TlMn2In2Cl7 in C2/m
functional: r²SCAN+U+rVV10
net magnetization: 0.00 μB/atom

CaAu2F8 in P4/mcc
functional: r2SCAN
root-mean-square displacement of Ca along one axis at 298 K: 0.106 Å
root-mean-square displacement of Au along one axis at 298 K: 0.107 Å
root-mean-square displacement of F along one axis at 298 K: 0.149 Å

Li4CeSc3Se8 in R-3m
functional: r2SCAN
conduction-band density-of-states effective mass: 0.88 mₑ
effective density of states for electrons at T = 300 K: 2.1e+19 cm^-3
splitting between the lowest CB and the next like-spin CB: 0.00 eV
energy distance to the bottom of the conduction band of opposite spin: 0.03 eV
hole DOS effective mass: 18 mₑ
valence-band effective DOS at 300 K: 1.8e+21 cm^-3

TiRhPdPt in Pmmm
functional: r2SCAN
Fermi-level density of states g(E_F) in the presence of SOC: 0.80 per eV per atom